Calculated properties

MACE-MPA-0 (machine-learned potential) gives Pd$_{3}$PtSi$_{8}$ (C2/m, #12) a conventional cell volume (Z = 2) of 387.8 Å³ and a volume per atom of 16.16 Å³.